DFT results

PBEsol+DMFT predicts that Fe4PtPd3 [P4/mmm] has a largest persistent d-electron local moment in the paramagnet of 2.792 μ_B and a largest instantaneous d-shell magnetic moment of 2.932 μ_B.

DFT-r2SCAN predicts that B$_{6}$Co$_{12}$Tb [R$\bar{3}$m, No. 166] has a single-crystal elastic constant C11 of 368 GPa, a single-crystal elastic constant C12 of 159 GPa, a single-crystal elastic constant C13 of 127 GPa, a single-crystal elastic constant C33 of 396 GPa, a single-crystal elastic constant C44 of 131 GPa and a single-crystal elastic constant C14 of -22.7 GPa.

DFT-r2SCAN predicts that Gd<sub>2</sub>Pt<sub>3</sub>InGa<sub>4</sub> [Cmc2<sub>1</sub>] has a magnetic moment of 0.00 μB/atom.

DFT-r2SCAN gives YCuGa2 [Cmcm] a mean Bader atomic volume of yttrium of 16.2 Å3, a mean Bader atomic volume of copper of 17.0 Å3 and a mean Bader atomic volume of gallium of 19.9 Å3.

r²SCAN+D3(BJ) gives InSiS<sub>3</sub> [P-31m] (+3% uniaxial strain along [1-100]) an atomic volume of 22.1 A^3/atom.

DFT-r2SCAN gives the complex formed by C on the Si site and B replacing Si in 4H-SiC a lowest energy found at a separation of 4.36 Å relative to the nearest-neighbor pair (charge state -1) of -0.05 eV.

DFT-r2SCAN predicts that α-Ge has a rigidity modulus μ of the isotropic aggregate of 55.2 GPa, an isotropic modulus of elasticity E of 132 GPa, an effective isotropic Poisson ratio of 0.193, an elastic constant C<sub>11</sub> of 126 GPa, an elastic constant C<sub>12</sub> of 44.1 GPa and an elastic constant C<sub>13</sub> of 44.1 GPa. When it is measured, the shear modulus is 54.5 GPa (isotropic aggregate from single-crystal elastic constants), the Young's modulus is 133 GPa (single crystal, 298 K, whisker, along its axis), the Poisson's ratio is 0.278 (close to -s12/s11, cube-axis value), the C11 is 128.35 GPa (single crystal, 298 K) and the C12 is 48.3 GPa (single crystal, 298 K, adiabatic).

DFT-r2SCAN predicts that INiO$_{6}$Sr [C2, No. 5] has an effective mass of holes at 2° to the a-axis of 2.4 m_e and a m<sub>h</sub>* (∥ b) of 8.4 m_e.

DFT-HSE06 predicts that Li<sub>2</sub>HgGeS<sub>2</sub>Se<sub>2</sub> [Fmm2] (-2% biaxial strain in the (001) plane) has a calculated minimum direct band gap of 2.265 eV, an energy relative to the unstrained structure of 3.837 meV atom⁻¹ and a mean in-plane normal stress in the tension-positive convention of -1.374 GPa.

DFT-HSE06 predicts that interstitial S in Hg3CdS4 [Pmn21] (remark: further charges may be stable) has a (2+/4+) thermodynamic transition level above the valence band edge of 0.09 eV, a (2+/4+) thermodynamic transition level below the conduction band edge of 0.80 eV, a (0/2+) thermodynamic transition level above the valence band edge of 0.60 eV and a (0/2+) thermodynamic transition level below the conduction band edge of 0.29 eV.

DFT-r2SCAN predicts that Sc<sub>2</sub>CuAl<sub>8</sub> [P4/mmm] has a mean Bader charge on scandium atoms of 1.27 e, a mean Bader charge on copper atoms of -2.91 e and a mean Bader charge on aluminum atoms of 0.05 e.

DFT-r2SCAN gives La<sub>2</sub>Au<sub>5</sub>Sn<sub>3</sub> [C2/c] a N(E<sub>F</sub>) of 0.45 per eV per atom.

Boltzmann transport at a constant relaxation time (r²SCAN's bands fitted to HSE06's, with spin-orbit coupling) predicts that 1T-SnSe2 [P-3m1] (temperature: 300, bands: hse06, doping: 19) has a Seebeck coefficient at 300 K and an electron concentration of 10¹⁹ cm⁻³ in the constant relaxation time approximation of -301 uV/K, a conductivity effective mass m*<sub>c</sub> for 10¹⁹ cm⁻³ n-type doping at 300 K of 0.29 m_e, a N<sub>v</sub>*K* (n-type, 10¹⁹ cm⁻³, 300 K) of 6.7, a power factor S²σ at optimal electron doping at 300 K for a relaxation time of 10 fs of 15.2 μW/(cm K²), an n-type PF_max (best axis, 300 K, τ = 10 fs) of 16.5 μW/(cm K²) and a best-to-worst-axis S²σ ratio at 300 K, at the electron concentration that maximises the best-axis S²σ of 1.3.

DFT-r2SCAN gives Nd<sub>7</sub>Cu<sub>8</sub>O<sub>16</sub> [I4/mmm] (remark: 4f moments left out) a magnetic moment of 0.00 μB/atom.

r²SCAN+rVV10 with HSE06 band edges gives the P interstitial in tungstenite (WS<sub>2</sub>) [P6<sub>3</sub>/mmc] a (-/0) thermodynamic transition level above the valence band edge of 0.09 eV and a (-/0) thermodynamic transition level below the conduction band edge of 1.48 eV.

mBEEF predicts that Zn<sub>4</sub>Pb<sub>3</sub>SiAs<sub>8</sub> [C2] has an average DOS within approximately ±0.4 eV of the Fermi level of 0.125 states/eV per atom.